[r2SCAN] Y8Mg2In (C2/m) (remark: metallic, and in good metals electrons carry most of the heat): bulk over shear modulus = 1.57, longitudinal sound speed = 4.30 km/s, transverse sound speed = 2.53 km/s, mean sound speed = 2.80 km/s, Debye temperature = 269 K, minimum lattice thermal conductivity = 0.54 W/(m K)
[r2SCAN] tetragonal La₂Pd₃InGa₄ (P4̄m2) (remark: metallic, and in good metals electrons carry most of the heat): bulk over shear modulus = 3.23, longitudinal sound speed = 4.15 km/s, transverse sound speed = 1.94 km/s, mean sound speed = 2.19 km/s, Debye temperature = 238 K, minimum lattice thermal conductivity = 0.60 W/(m K)
[r2SCAN+rVV10] Ba2Cu2ThSe5 (C2/m): bulk over shear modulus = 1.80, longitudinal sound speed = 3.65 km/s, transverse sound speed = 2.06 km/s, mean sound speed = 2.29 km/s, Debye temperature = 229 K, minimum lattice thermal conductivity = 0.49 W/(m K)
[r2SCAN] orthorhombic NdCo₂Al₈ (Pbam) (remark: metallic, and in good metals electrons carry most of the heat): bulk over shear modulus = 1.45, longitudinal sound speed = 6.90 km/s, transverse sound speed = 4.13 km/s, mean sound speed = 4.57 km/s, Debye temperature = 540 K, minimum lattice thermal conductivity = 1.3 W/(m K)
[r2SCAN] Co2PdSe4 (Fd-3m) (remark: metallic, and in good metals electrons carry most of the heat): bulk over shear modulus = 3.93, longitudinal sound speed = 4.52 km/s, transverse sound speed = 1.97 km/s, mean sound speed = 2.22 km/s, Debye temperature = 252 K, minimum lattice thermal conductivity = 0.68 W/(m K)
[r2SCAN] monoclinic PON (Cc): bulk over shear modulus = 1.01, longitudinal sound speed = 7.09 km/s, transverse sound speed = 4.64 km/s, mean sound speed = 5.08 km/s, Debye temperature = 651 K, minimum lattice thermal conductivity = 1.7 W/(m K)
[r2SCAN] orthorhombic Cu₂Sc₂O₅ (Pna2₁): bulk over shear modulus = 2.30, longitudinal sound speed = 7.10 km/s, transverse sound speed = 3.73 km/s, mean sound speed = 4.17 km/s, Debye temperature = 554 K, minimum lattice thermal conductivity = 1.6 W/(m K)
[r2SCAN+rVV10] Ca3Bi5 (I-4m2) (remark: metallic, and in good metals electrons carry most of the heat): bulk over shear modulus = 4.65, longitudinal sound speed = 2.64 km/s, transverse sound speed = 1.08 km/s, mean sound speed = 1.22 km/s, Debye temperature = 117 K, minimum lattice thermal conductivity = 0.27 W/(m K)
[r2SCAN] orthorhombic Nb₆Mo₅Ir (Immm) (remark: metallic, and in good metals electrons carry most of the heat): bulk over shear modulus = 2.37, longitudinal sound speed = 5.96 km/s, transverse sound speed = 3.10 km/s, mean sound speed = 3.47 km/s, Debye temperature = 405 K, minimum lattice thermal conductivity = 1.0 W/(m K)
[r2SCAN] orthorhombic La₂Pt₃Ge (Pmm2) (remark: metallic, and in good metals electrons carry most of the heat): bulk over shear modulus = 5.80, longitudinal sound speed = 3.40 km/s, transverse sound speed = 1.27 km/s, mean sound speed = 1.45 km/s, Debye temperature = 152 K, minimum lattice thermal conductivity = 0.41 W/(m K)
[r2SCAN] monoclinic Ba₂ZnGa₃ (Cm) (remark: metallic, and in good metals electrons carry most of the heat): bulk over shear modulus = 1.62, longitudinal sound speed = 3.24 km/s, transverse sound speed = 1.88 km/s, mean sound speed = 2.09 km/s, Debye temperature = 210 K, minimum lattice thermal conductivity = 0.45 W/(m K)
[r2SCAN+rVV10] Zn2MnTe3 (Cc): bulk over shear modulus = 2.52, longitudinal sound speed = 3.70 km/s, transverse sound speed = 1.89 km/s, mean sound speed = 2.11 km/s, Debye temperature = 205 K, minimum lattice thermal conductivity = 0.44 W/(m K)